ULa₂NaSe₆ (space group R3, No. 146); r2SCAN+rVV10; unit cell volume (hexagonal axes) 912.6 Å³; number of formula units Z 3